SnSi5 [I-4m2] / r2SCAN meta-GGA / mean electron mass: 0.28 m_e
AgZnSbO4 [I-4] / r2SCAN meta-GGA / mean electron mass: 0.29 m_e
RbBeVSe3 [Cmcm] / r2SCAN meta-GGA / mean electron mass: 1.50 m_e
KCdGeO3F [P-6m2], on the lattice of KSrGeO3F / DFT (PBEsol) / mean electron mass: 0.26 m_e
EuGaTeO6 [P-31c] / r2SCAN meta-GGA / mean electron mass: 13.00 m_e
C14H12O8S4 [P-1], +3.6% uniaxial strain along [100], other dimensions held / r²SCAN+D3(BJ) (remark: doubtful) / mean electron mass: 3.24 m_e
Ba2Sr2Ti2Te3Se5 [P1] / DFT (PBEsol) / mean electron mass: 1.30 m_e
CaAg2SnTe4 [I-42m] / mBJ / mean electron mass: 0.35 m_e
Cd2PtBr8 [C2/m] / r²SCAN+rVV10 / mean electron mass: 6.40 m_e
Zn5SSe3Te [Imm2] / AM05 / mean electron mass: 0.11 m_e
Na4AlGa3O8 [P1], on the lattice of Cu4AlGa3O8 / r2SCAN meta-GGA / mean electron mass: 0.40 m_e
Ca3CdS4 [Pmmm] / DFT (PBEsol) / mean electron mass: 0.26 m_e
Sc2Se2Te [Immm], +1% biaxial strain in the (001) plane, other dimensions held / DFT (PBEsol) / mean electron mass: 0.45 m_e
C2H7N3O3 [Pna21] / r²SCAN+rVV10 / mean electron mass: 7.60 m_e
Ba2Mg2P2O [I4/mmm] / r2SCAN meta-GGA / mean electron mass: 0.25 m_e
Cs2PbTe2 [Ibam], -2.4% biaxial strain in the (001) plane / r2SCAN meta-GGA (remark: doubtful) / mean electron mass: 1.34 m_e
C5H3N3 [P212121] / r²SCAN+rVV10 / mean electron mass: 5.60 m_e
Te17Se12 [P1] / r²SCAN+rVV10 / mean electron mass: 1.80 m_e
Pb5Sn2Te7 [Immm] / DFT (PBEsol) (remark: doubtful) / mean electron mass: 0.11 m_e
AcPa2NpO8 [I-4m2] / r2SCAN meta-GGA / mean electron mass: 2.80 m_e
C9H12BrN3O4S [P-1] / r²SCAN+rVV10 / mean electron mass: 18.00 m_e
AgCuHgI4 [P222] / r²SCAN+rVV10 / mean electron mass: 0.29 m_e
GdMg2MnH8 [P-3m1] / r2SCAN meta-GGA / mean electron mass: 0.60 m_e
C8H20Cu3N2O14P4 [P-1] / r²SCAN+rVV10 / mean electron mass: 11.00 m_e